Simulation summary

Compound	Symmetry	Method	Result
Rb3K2AgO2Te	P-4m2	r2SCAN	conventional cell volume (9 atoms) 292.8 Å³; volume per atom 32.54 Å³
CeOsSi	P4/nmm	r2SCAN	unit cell volume (6 atoms) 122.6 Å³
ordered MgS0.8Se0.2	Cm	MACE-MPA-0 (machine-learned potential)	unit cell volume (20 atoms) 480.9 Å³
TiV2NbO8	C2/m	vdW-DF-C09	volume of the unit cell (Z = 2) 250.8 Å³; volume per atom 10.45 Å³
BeB2O4	I-42d	HSE06	unit cell volume (28 atoms) 182.3 Å³
TaVW4Mo2	P-4m2	MACE-MPA-0 (machine-learned potential)	unit cell volume (Z = 1) 127.5 Å³; volume per atom 15.94 Å³
ordered Mg0.4Cd0.6S0.2Se0.8	Cm	PET-MAD-S 1.6 (machine-learned potential)	unit-cell volume 540.8 Å³; number of atoms in the cell 20
Al3B5N5As3	P3m1	SCAN+rVV10	volume of the unit cell 178.9 Å³; number of atoms in the cell 16
PdBiAs2	C2/m	r2SCAN	unit-cell volume (8 atoms) 177.6 Å³
Cd4MnTe5	I-4	r2SCAN+rVV10	cell volume 677.2 Å³; number of atoms in the cell 20
Mn3Sn	P6_3/mmc	PBEsol	volume of the unit cell 106.0 Å³; number of atoms in the cell 8
Ba4Mg4Bi2SbAsH4	Pm	rSCAN	unit cell volume (16 atoms) 410.0 Å³
MgZr3N	Pmmm	r2SCAN+SOC	unit cell volume (5 atoms) 95.65 Å³; volume per atom 19.13 Å³
Ge2SeTe	R-3m	RPBE	unit cell volume (hexagonal axes) 307.9 Å³; number of formula units Z 3
LuOI	R-3m	r2SCAN+rVV10	cell volume V (hexagonal axes, 18 atoms) 399.8 Å³; volume per atom 22.21 Å³
LaNiGeN	P4/nmm	r2SCAN	unit-cell volume (8 atoms) 128.2 Å³; volume per atom 16.03 Å³
TlAsF4	C2	vdW-DF3-opt2	unit cell volume 224.3 Å³; number of atoms in the cell 12; volume per atom 18.69 Å³
KYTe4	P4/nbm	PET-OMat-S (machine-learned potential)	cell volume 420.7 Å³; number of atoms in the cell 12
Rb2Sn2O5	P4/mmm	SevenNet-l3i5 (machine-learned potential)	cell volume V (Z = 1) 152.2 Å³
α-MoSi2	-	r2SCAN	cell volume V (6 atoms) 80.28 Å³
Cd3S2Se	P6_3mc	r2SCAN	unit-cell volume (Z = 2) 319.0 Å³; volume per atom 26.59 Å³
vacancy-ordered double perovskite Cs2SnBr6	-	r2SCAN	unit-cell volume 1326 Å³; number of formula units Z 4; volume per atom 36.84 Å³
CdAsO2Cl	P2_1	HSE06+D3	conventional cell volume (10 atoms) 166.6 Å³; volume per atom 16.66 Å³
Rb2TeI6	Fm-3m	B3LYP	unit cell volume 1809 Å³; number of atoms in the cell 36
AgMnF6	I4/mmm	r2SCAN+U	unit-cell volume (16 atoms) 254.1 Å³; volume per atom 15.88 Å³
Mn2CoGe	F-43m	HSE06	unit cell volume (Z = 4) 214.6 Å³; volume per atom 13.41 Å³
Hf2Zr6ON	Fm-3m	PBEsol	volume of the unit cell (Z = 4) 725.6 Å³
Ti3MoC3N	Amm2	PBEsol	unit cell volume 156.6 Å³; number of atoms in the cell 16; volume per atom 9.785 Å³
Zn2GaMg	Pmma	MACE-MPA-0 (machine-learned potential)	unit cell volume (Z = 2) 137.7 Å³
KGdHgTe3	Cmcm	r2SCAN+rVV10	unit cell volume 811.2 Å³; number of atoms in the cell 24; volume per atom 33.80 Å³
SnGeSi2O8	P2/m	PET-OMAD-S (machine-learned potential)	unit cell volume 111.1 Å³; number of formula units Z 1; volume per atom 9.259 Å³
La4InGa3O12	P-1	HSE06	unit-cell volume 248.3 Å³; number of formula units Z 1; volume per atom 12.42 Å³